First-principles data

compound  symmetry  theory  gravimetric heat capacity (T = 300 K) [J/(g K)]  electronic part of the specific heat [J/(mol K)]
Nb₅N₆  P6₃/mcm, No. 193  DFT (r2SCAN)  0.377  2
α-Ta₂C  P3̄m1, No. 164  DFT (r2SCAN)  0.161  0.6
L12 MnZn₃  Pm3̄m, No. 221  DFT (r2SCAN)  0.396  0.8
B1 HfN  -  DFT (r2SCAN)  0.213  0.4
Sc2Ni2Sn  P4/mbm  DFT (r2SCAN)  0.378  2.0
AlB2-type MnB₂  P6/mmm, No. 191  DFT (r2SCAN)  0.640  0.3